Simulation summary

Calculations on Cs2YScSe4 (P-3m1) with HSE06 yield a calculated E_g^dir of 3.22 eV, a calculated band gap with SOC of 2.29 eV and a calculated SOC-corrected minimum direct gap of 3.07 eV. Calculations on Dy4Te3S4 (C2/m) with GW (G₀W₀@r2SCAN) (remark: 4f levels left out) yield a calculated E_g^dir of 2.51 eV, a quasiparticle weight at the valence band maximum of 0.77, a Z(CBM) of 0.78, a calculated band gap with SOC of 2.41 eV and a calculated SOC-corrected minimum direct gap of 2.44 eV. With HSE06, we obtain for MgHgCd2S4 (Pmn21) a calculated E_g^dir of 2.31 eV. Calculations on Li3VO4·6H2O (R3) with r2SCAN yield a calculated E_g^dir of 4.55 eV. Calculations on NaCoH2BP2O9 (P2_1/c) with HSE06 yield a calculated E_g^dir of 4.94 eV. With HSE06+D3, we obtain for Y2TeS2 (Immm) a calculated E_g^dir of 2.79 eV, a calculated band gap with SOC of 2.36 eV, a crystal density of 4.27 g/cm³ and an energy relative to competing phases of 80 meV/atom. With HSE06, we obtain for CsTcHBr6 (P-1) a calculated E_g^dir of 2.52 eV. With HSE06, we obtain for CuMg2Nb2O8 (C2/c) a calculated E_g^dir of 3.37 eV. Calculations on Ga2GeSe (I-42d) with HSE06 yield a calculated E_g^dir of 1.10 eV, a crystal density of 5.03 g/cm³ and an energy relative to competing phases of -1 meV/atom. Calculations on SrSi4O9 (P321) with HSE06 yield a calculated E_g^dir of 6.63 eV, a calculated band gap with SOC of 6.63 eV, a crystal density of 3.62 g/cm³ and an energy relative to competing phases of 70 meV/atom. Calculations on KUBr6 (Cc) with HSE06 yield a calculated E_g^dir of 2.93 eV. With HSE06, we obtain for K3Bi3NpSe8 (R-3m) a calculated E_g^dir of 2.16 eV. With HSE06, we obtain for Ba2LaInTe5 (Cmc2_1) a calculated E_g^dir of 1.33 eV, a calculated band gap with SOC of 1.09 eV and a calculated SOC-corrected minimum direct gap of 1.09 eV.